Simulation summary

* CdBeS2 (Pmc2_1), at 300 K: r2SCAN meta-GGA frequency below which phonons contribute 50% of κ_L in 100 nm grains 68 1/cm, frequency below which phonons contribute 90% of κ_L in 100 nm grains 240 1/cm
* KMnPO3F3 (P2_1/c), at 300 K: r2SCAN+U frequency below which phonons contribute 50% of κ_L in 100 nm grains 55 1/cm, frequency below which phonons contribute 90% of κ_L in 100 nm grains 336 1/cm
* Ca3Ta2O8 (Cmce), at 600 K: r2SCAN meta-GGA frequency below which phonons contribute 50% of κ_L in 100 nm grains 54 1/cm, frequency below which phonons contribute 90% of κ_L in 100 nm grains 228 1/cm
* A-site-ordered spinel CuInCr4S8, at 300 K: r2SCAN meta-GGA frequency below which phonons contribute 50% of κ_L in 100 nm grains 73 1/cm, frequency below which phonons contribute 90% of κ_L in 100 nm grains 178 1/cm
* Sr2FeH6 (Fm-3m), at 300 K: r2SCAN meta-GGA frequency below which phonons contribute 50% of κ_L in 100 nm grains 100 1/cm, frequency below which phonons contribute 90% of κ_L in 100 nm grains 158 1/cm
* Lu2CCl2 (R-3m), at 300 K: r2SCAN+rVV10 frequency below which phonons contribute 50% of κ_L in 100 nm grains 82 1/cm, frequency below which phonons contribute 90% of κ_L in 100 nm grains 183 1/cm
* AlSiS (R-3m), at 300 K: r2SCAN+rVV10 frequency below which phonons contribute 50% of κ_L in 100 nm grains 125 1/cm, frequency below which phonons contribute 90% of κ_L in 100 nm grains 208 1/cm
* MnBO3 (C2/c), at 600 K: r2SCAN+U frequency below which phonons contribute 50% of κ_L in 100 nm grains 150 1/cm, frequency below which phonons contribute 90% of κ_L in 100 nm grains 329 1/cm
* MgRuO4 (P2/c), at 300 K: r2SCAN meta-GGA frequency below which phonons contribute 50% of κ_L in 100 nm grains 107 1/cm, frequency below which phonons contribute 90% of κ_L in 100 nm grains 280 1/cm
* thorium nitride iodide (ThNI) (P4/nmm), at 300 K: r2SCAN+rVV10 frequency below which phonons contribute 50% of κ_L in 100 nm grains 73 1/cm, frequency below which phonons contribute 90% of κ_L in 100 nm grains 421 1/cm
* Cu2CdSnSe2S2 (C2), at 300 K: r2SCAN meta-GGA frequency below which phonons contribute 50% of κ_L in 100 nm grains 36 1/cm, frequency below which phonons contribute 90% of κ_L in 100 nm grains 77 1/cm
* ordered Mg0.5Hg0.5Te (Pmn2_1), at 300 K: r2SCAN+rVV10 frequency below which phonons contribute 50% of κ_L in 100 nm grains 39 1/cm, frequency below which phonons contribute 90% of κ_L in 100 nm grains 78 1/cm
* LaYO2Se (P2_1/m), at 300 K: r2SCAN meta-GGA frequency below which phonons contribute 50% of κ_L in 100 nm grains 79 1/cm, frequency below which phonons contribute 90% of κ_L in 100 nm grains 335 1/cm
* BaSb (P-62m), at 300 K: r2SCAN+rVV10 frequency below which phonons contribute 50% of κ_L in 100 nm grains 42 1/cm, frequency below which phonons contribute 90% of κ_L in 100 nm grains 86 1/cm
* scheelite-type barium tungsten oxide (I4_1/a), at 600 K: r2SCAN meta-GGA frequency below which phonons contribute 50% of κ_L in 100 nm grains 47 1/cm, frequency below which phonons contribute 90% of κ_L in 100 nm grains 276 1/cm
* BaSnS2 (P2_1/c), at 300 K: r2SCAN+rVV10 frequency below which phonons contribute 50% of κ_L in 100 nm grains 44 1/cm, frequency below which phonons contribute 90% of κ_L in 100 nm grains 116 1/cm
* w-boron monoarsenide, at 300 K: r2SCAN meta-GGA frequency below which phonons contribute 50% of κ_L in 100 nm grains 193 1/cm, frequency below which phonons contribute 90% of κ_L in 100 nm grains 268 1/cm
* Cs2GeSe4 (C2/m), at 300 K: r2SCAN+rVV10 frequency below which phonons contribute 50% of κ_L in 100 nm grains 25 1/cm, frequency below which phonons contribute 90% of κ_L in 100 nm grains 56 1/cm
* Fe2TaTe3 (P2_1/m), at 600 K: r2SCAN+rVV10 frequency below which phonons contribute 50% of κ_L in 100 nm grains 35 1/cm, frequency below which phonons contribute 90% of κ_L in 100 nm grains 74 1/cm
* CoPtF6 (R-3), at 600 K: r2SCAN+U frequency below which phonons contribute 50% of κ_L in 100 nm grains 62 1/cm, frequency below which phonons contribute 90% of κ_L in 100 nm grains 182 1/cm
* MgBeSn2P4 (I-4), at 600 K: r2SCAN meta-GGA frequency below which phonons contribute 50% of κ_L in 100 nm grains 66 1/cm, frequency below which phonons contribute 90% of κ_L in 100 nm grains 152 1/cm
* Sr3AlAs3 (Cmce), at 300 K: r2SCAN+rVV10 frequency below which phonons contribute 50% of κ_L in 100 nm grains 45 1/cm, frequency below which phonons contribute 90% of κ_L in 100 nm grains 114 1/cm
* PbZrO4 (I4_1md), at 600 K: r2SCAN meta-GGA frequency below which phonons contribute 50% of κ_L in 100 nm grains 80 1/cm, frequency below which phonons contribute 90% of κ_L in 100 nm grains 222 1/cm
* BiFeSbO6 (P312), at 600 K: r2SCAN+U frequency below which phonons contribute 50% of κ_L in 100 nm grains 68 1/cm, frequency below which phonons contribute 90% of κ_L in 100 nm grains 276 1/cm